DFT results

Ta3HoO9 [P21/m, monoclinic] by G0W0@r2SCAN, before the exciton (remark: 4f levels left out) => one-shot GW bandgap before subtracting the exciton binding energy 5.28 eV